At the DFT-r2SCAN level, Zr2S3 (C2/m) shows a unit cell volume of 410.6 Å³ and a number of formula units Z of 4.
According to DFT-PBEsol, ScBSb2 (Amm2) has a cell volume (Z = 8) of 658.7 Å³.